Simulation summary

With HSE, we obtain for a native Te interstitial in Au3NbTe4 (space group No. 215) an E(2+/0) - E_VBM of 0.15 eV, an E_CBM - E(2+/0) of 1.43 eV, an E(0/1-) - E_VBM of 0.87 eV and an E_CBM - E(0/1-) of 0.70 eV. With PBE0, we obtain for substitutional N on the O site next to substitutional Ga on the Zr site in monoclinic zirconium oxide (space group No. 14) an E(4+/3+) - E_VBM of 1.25 eV, an E(3+/2+) - E_VBM of 1.88 eV and an E(2+/2-) - E_VBM of 2.78 eV. With r²SCAN with HSE06 band edges, we obtain for a Nb antisite on the Zr site in ZnZrNb2O8 (space group No. 3) an E(1+/0) - E_VBM of 3.79 eV and an E(0/1-) - E_VBM of 4.11 eV. Calculations on substitutional Ru on the Al site in glassy Al2HfO5 (⟨…⟩ over sites) with r²SCAN (remark: the same calculation in HSE06 failed its lab check; a learned potential made the glass) yield an E(3+/2+) - E_VBM of -0.25 eV, an E(2+/1+) - E_VBM of 0.81 eV, an E(1+/0) - E_VBM of 1.82 eV and an E(0/1-) - E_VBM of 2.76 eV. With HSE, we obtain for a missing Be atom in beryllia (space group No. 136) an E(1-/2-) - E_VBM of 2.40 eV and an E_CBM - E(1-/2-) of 6.74 eV. Calculations on substitutional F on the O site in BaPdTeO6 (space group No. 149) with HSE yield an E(1+/0) - E_VBM of 1.58 eV, an E_CBM - E(1+/0) of 1.74 eV, an E(0/1-) - E_VBM of 2.83 eV and an E_CBM - E(0/1-) of 0.48 eV. With r²SCAN, we obtain for Hf on Y's site next to Si on Y's site in cubic Y2O3 (space group Ia-3) an E(3+/2+) - E_VBM of -0.15 eV, an E(2+/0) - E_VBM of 3.61 eV, an E(0/1-) - E_VBM of 4.27 eV and an E(1-/2-) - E_VBM of 4.73 eV. With r²SCAN with HSE06 band edges, we obtain for substitutional N on the O site in Zr3GeO8 (space group No. 121) (lattice site 8i, frac. coords [0.21, 0.21, 0.41]) (remark: further charges may be stable) an E(3+/2+) - E_VBM of 1.23 eV, an E_CBM - E(3+/2+) of 4.49 eV, an E(2+/1+) - E_VBM of 1.55 eV, an E_CBM - E(2+/1+) of 4.18 eV, an E(1+/1-) - E_VBM of 1.92 eV and an E_CBM - E(1+/1-) of 3.80 eV. With DD-RSH-CAM, we obtain for a native Cu interstitial in Cu3PSe2S2 (space group No. 31) an E(1+/1-) - E_VBM of 1.34 eV and an E_CBM - E(1+/1-) of 0.42 eV. Calculations on H in an interstitial position next to substitutional S on the P site in gallium(III) phosphide with r²SCAN yield an E(2+/0) - E_VBM of 0.36 eV. With HSE, we obtain for a missing In atom in Ag2InGaS4 (space group No. 82) (remark: further charges may be stable) an E(3+/1+) - E_VBM of 0.23 eV and an E_CBM - E(3+/1+) of 1.60 eV. With HSE, we obtain for substitutional Cl on the O site in scheelite-type barium molybdate(VI) (space group No. 88) an E(1+/0) - E_VBM of 3.56 eV and an E_CBM - E(1+/0) of 2.02 eV. Calculations on a missing O atom in Au2O(SeO3)2 (space group No. 32) (site at 0 0 0.69, multiplicity 2, Wyckoff letter a) with r²SCAN+rVV10 with HSE06 band edges yield an E(0/1-) - E_VBM of 2.29 eV and an E_CBM - E(0/1-) of 0.71 eV. Calculations on substitutional Al on the Zn site in stannite CZSiS with DD-RSH-CAM yield an E(1+/0) - E_VBM of 2.75 eV, an E_CBM - E(1+/0) of 0.42 eV, an E(0/1-) - E_VBM of 3.15 eV and an E_CBM - E(0/1-) of 0.03 eV. Calculations on substitutional Si on the B site in cristobalite-type boron arsenate with r²SCAN with HSE06 band edges (remark: further charges may be stable) yield an E(1+/1-) - E_VBM of 4.80 eV and an E_CBM - E(1+/1-) of 2.06 eV. Calculations on substitutional N on the S site in BiRhS (space group No. 198) with r²SCAN with HSE06 band edges yield an E(1+/0) - E_VBM of 0.40 eV, an E_CBM - E(1+/0) of 0.54 eV, an E(0/1-) - E_VBM of 0.47 eV and an E_CBM - E(0/1-) of 0.47 eV. Calculations on substitutional I on the Te site in RhGeTe3 (space group No. 148) with r²SCAN+rVV10 with HSE06 band edges yield an E(1+/0) - E_VBM of 0.54 eV, an E_CBM - E(1+/0) of 0.06 eV, an E(0/1-) - E_VBM of 0.56 eV and an E_CBM - E(0/1-) of 0.04 eV. With DD-RSH-CAM, we obtain for a missing O atom in Ba2InO3F (space group No. 129) (Wyckoff 4f, x = 0.75, y = 0.25, z = 0.26) (remark: further charges may be stable) an E(2+/1+) - E_VBM of 2.91 eV, an E_CBM - E(2+/1+) of 2.20 eV, an E(1+/0) - E_VBM of 3.12 eV and an E_CBM - E(1+/0) of 1.98 eV. Calculations on substitutional P on the Si site in AgGaSiSe4 (space group No. 82) with HSE yield an E(1+/0) - E_VBM of 1.74 eV, an E_CBM - E(1+/0) of 0.90 eV, an E(0/1-) - E_VBM of 1.86 eV and an E_CBM - E(0/1-) of 0.78 eV. Calculations on a native O interstitial in Pb6B10O21 (space group No. 2) with HSE yield an E(2+/0) - E_VBM of 0.37 eV, an E_CBM - E(2+/0) of 3.98 eV, an E(0/1-) - E_VBM of 1.64 eV, an E_CBM - E(0/1-) of 2.72 eV, an E(1-/2-) - E_VBM of 1.76 eV and an E_CBM - E(1-/2-) of 2.60 eV. Calculations on O vacancy in thortveitite (Sc2Si2O7) (space group C2/m) (site 2c at 0 0 0.5) with r²SCAN with HSE06 band edges (remark: further charges may be stable) yield an E(2+/0) - E_VBM of 3.80 eV and an E_CBM - E(2+/0) of 2.59 eV. With DD-RSH-CAM, we obtain for a missing I atom in Ra2B5O9I (space group No. 34) (2b site (0, 0.5, -0.13)) an E(1+/0) - E_VBM of 4.45 eV, an E_CBM - E(1+/0) of 2.39 eV, an E(0/1-) - E_VBM of 6.12 eV and an E_CBM - E(0/1-) of 0.72 eV. With DD-RSH-CAM, we obtain for substitutional F on the Se site in diindium triselenide (space group No. 44) (site at 0 0 0.28, multiplicity 2, Wyckoff letter a) (remark: further charges may be stable) an E(1+/1-) - E_VBM of 1.43 eV and an E_CBM - E(1+/1-) of 0.02 eV. With r²SCAN+rVV10 with HSE06 band edges, we obtain for substitutional F on the Se site in CdGaSbSe (space group No. 160) an E(1+/1-) - E_VBM of 0.66 eV and an E_CBM - E(1+/1-) of 0.31 eV.